When Cr2Ru (space group Fd-3m) is calculated with r²SCAN, the unit cell volume is 289.7 Å³ and the number of atoms in the cell is 24.